Calculated properties

CsNa2Te2 [P21/m] by r²SCAN+rVV10 -> ε2^inter(3 eV) 2.2, ε2^inter(5 eV) 6.5
Co3Zn4 [I4/mmm] by DFT-r2SCAN -> ε2^inter(0.5 eV) 48, ε2^inter(0.75 eV) 36, ε2^inter(1 eV) 32, ε2^inter(1.25 eV) 34, ε2^inter(1.5 eV) 22, ε2^inter(2 eV) 17